DFT results

| formula | symmetry | theory | result |
|---|---|---|---|
| Pt3Ni5Ge2Si2 | P3m1, trigonal | PET-OMat-S (machine-learned potential) | volume of the conventional unit cell 161.2 Å³; number of atoms in the cell 12; volume per atom 13.43 Å³ |
| Sc6As5Se | C2/m | r2SCAN+rVV10 | volume of the conventional unit cell 486.7 Å³; number of atoms in the cell 24 |
| ZrNCl | R-3m | r2SCAN+D3(BJ) | unit-cell volume (hexagonal axes) 310.0 Å³; number of formula units Z 6; volume per atom 17.22 Å³ |
| KPbTlBr6 | P312 | DFT (LDA) | unit cell volume (9 atoms) 309.4 Å³ |